With r2SCAN, we obtain for orthorhombic PbSi2Ge2O9 (space group Ama2, No. 40) a conventional cell volume of 720.9 Å³, a number of formula units Z of 4 and a volume per atom of 12.87 Å³. Calculations on Ba2CaGaO (space group P4/mmm) with SevenNet-l3i5 (machine-learned potential) yield a conventional cell volume (5 atoms) of 150.5 Å³ and a volume per atom of 30.11 Å³. Calculations on tetragonal CdCN2 (space group I-4m2, No. 119) with PBEsol yield a conventional cell volume of 133.2 Å³, a number of formula units Z of 2 and a volume per atom of 16.65 Å³. With r2SCAN, we obtain for rhombohedral ordered Cd0.5Zn0.5Se0.5S0.5 (space group R3m, No. 160) a conventional cell volume (hexagonal axes) of 287.5 Å³ and a number of atoms in the cell of 12. With PBE, we obtain for cubic aluminum indium gallium antimonide (AlInGa6Sb8) (space group F-43m, No. 216) a conventional cell volume of 1966 Å³ and a number of formula units Z of 4. With r2SCAN, we obtain for orthorhombic scandium ruthenium boride (ScRuB2) (space group Pnma, No. 62) a conventional cell volume of 179.0 Å³ and a number of formula units Z of 4. Calculations on wurtzite CdO (space group P63mc) with r2SCAN yield a conventional cell volume of 64.99 Å³ and a number of atoms in the cell of 4. With r2SCAN, we obtain for orthorhombic AgSbSe (space group Pmn21, No. 31) a conventional cell volume of 151.6 Å³, a number of formula units Z of 2 and a volume per atom of 25.27 Å³. With r2SCAN, we obtain for LiMg15Al2Te18 (space group P-1) a conventional cell volume (Z = 2) of 2430 Å³. With r2SCAN, we obtain for orthorhombic scandium antimonide (ScSb2) (space group Pnma, No. 62) a conventional cell volume (Z = 4) of 296.0 Å³. With rev-vdW-DF2, we obtain for monoclinic MoW2S4Te2 (space group Cm, No. 8) a conventional cell volume of 366.8 Å³ and a number of formula units Z of 2. With r2SCAN+rVV10, we obtain for monoclinic SnKAsTe3 (space group P21/m, No. 11) a conventional cell volume of 407.6 Å³ and a number of formula units Z of 2. With PBEsol, we obtain for monoclinic Al2Ag2STe3 (space group C2, No. 5) a conventional cell volume of 436.2 Å³, a number of formula units Z of 2 and a volume per atom of 27.26 Å³. With LDA, we obtain for wurtzite CdTe (space group P63mc, No. 186) a conventional cell volume (Z = 2) of 134.3 Å³. With SevenNet-l3i5 (machine-learned potential), we obtain for orthorhombic rubidium barium tantalum oxide (RbBa2TaO5) (space group Immm, No. 71) a conventional cell volume (18 atoms) of 332.3 Å³. Calculations on tetragonal Fe-Co-Al compound Fe3CoAl4 (space group P4/mmm, No. 123) with r2SCAN yield a conventional cell volume of 98.00 Å³ and a number of formula units Z of 1. Calculations on Mn6InGaC2 (space group P4/mmm) with SevenNet-0 (machine-learned potential) yield a conventional cell volume of 116.5 Å³ and a number of atoms in the cell of 10. With r2SCAN0, we obtain for monoclinic potassium silver indium selenide (K2AgIn3Se6) (space group C2/c, No. 15) a conventional cell volume of 2919 Å³ and a number of atoms in the cell of 96. Calculations on tetragonal magnesium lead sulfide (MgPbS2) (space group P4/mmm, No. 123) with PBEsol yield a conventional cell volume of 88.87 Å³ and a number of formula units Z of 1. Calculations on LiScS2 (space group R-3m) with PET-OMat-S (machine-learned potential) yield a conventional cell volume (hexagonal axes) of 216.0 Å³ and a number of atoms in the cell of 12. Calculations on orthorhombic strontium calcium magnesium phosphide (SrCaMgP2) (space group Cmc21, No. 36) with r2SCAN yield a conventional cell volume of 504.6 Å³ and a number of atoms in the cell of 20. Calculations on hexagonal potassium rhodium oxide (KRhO2) (space group P63/mmc, No. 194) with r2SCAN yield a conventional cell volume of 100.5 Å³ and a number of formula units Z of 2. Calculations on RbKNaBi (space group F-43m) with LDA yield a conventional cell volume of 528.3 Å³, a number of formula units Z of 4 and a volume per atom of 33.02 Å³. With r2SCAN+rVV10, we obtain for monoclinic copper antimonide (Cu2Sb) (space group C2/m, No. 12) a conventional cell volume of 201.1 Å³ and a number of formula units Z of 4.